Computed values

* Y4CTe3 (Cmmm): r²SCAN+rVV10 free-carrier plasma frequency 2.57 eV, √⟨v_F²⟩ 4.55 ×10⁵ m/s, figure of merit ρ_0λ 35.6 ×10⁻¹⁶ Ω m², lowest plasma frequency ω_p 2.20 eV, ħω_p (max) 2.86 eV, ρ_0λ along the best axis 30.4 ×10⁻¹⁶ Ω m²